When ZnSiO3 in Ibam is calculated with r2SCAN, the Fröhlich coupling constant α for electrons is 1.82, the electron polaron binding energy Ep is 138 meV, the polaron mass for electrons is 0.63 mₑ and the effective LO phonon energy ħω_LO is 74 meV.